PbTiAlSnO6 [#6]
functional: N12
conventional cell volume: 122.1 Å³
number of atoms in the cell: 10

LaFe3Sn6 [#59]
functional: PBE
conventional cell volume: 419.4 Å³
number of atoms in the cell: 20
volume per atom: 20.97 Å³

LiAl4InS4Se4 [#111]
functional: PET-OMAD-S (machine-learned potential)
conventional cell volume (Z = 1): 321.2 Å³

Li4OBr2 [I4/mmm]
functional: HSE06
conventional cell volume (14 atoms): 210.1 Å³